According to r²SCAN+rVV10, monoclinic Se2S (space group C2) has a formation energy of 0.04 eV per atom.